| compound | space group | case | theory | result |
|---|---|---|---|---|
| Cd₂SbAs | P2₁/c, #14 | temperature: 600, carriers: holes, doping: 19 | AMSET, without screening, in r2SCAN with spin-orbit coupling | mobility of holes at 600 K by AMSET 70 cm²/(V s); Seebeck coefficient with 10¹⁹ holes per cm³ at 600 K by AMSET 127 μV/K; peak power factor with holes at 600 K by AMSET 20.4 μW/(cm K²) |
| Cu₂InAlTeS₃ | P1, #1 | - | AMSET without the carriers' screening of phonons (r2SCAN's bands fitted to HSE06's, with spin-orbit coupling) | mobility of holes at 600 K by AMSET 14 cm²/(V s); peak power factor with holes at 600 K by AMSET 16.4 μW/(cm K²); Seebeck coefficient with 10¹⁹ holes per cm³ at 600 K by AMSET 464 μV/K; peak figure of merit with holes at 600 K for an assumed lattice 0.63; mobility of holes at 600 K by AMSET along the second-best axis 14 cm²/(V s); rate at which polar phonons scatter holes in the pure crystal at 600 K 113.6 per ps |
| CaSn₄Te₅ | I4/m, #87 | temperature: 600, bands: hse06, carriers: holes, doping: 19 | AMSET without the carriers' screening of phonons (r2SCAN's bands fitted to HSE06's, with spin-orbit coupling) | mobility of holes at 600 K by AMSET 139 cm²/(V s); mobility of holes at 600 K by AMSET along the second-best axis 137 cm²/(V s); share of polar phonons in the pure crystal's scattering of holes at 600 K 95 %; rate at which polar phonons scatter holes in the pure crystal at 600 K 66.2 per ps; mobility with 10¹⁹ holes per cm³ at 600 K by AMSET 134 cm²/(V s); conductivity with 10¹⁹ holes per cm³ at 600 K by AMSET 215 S/cm |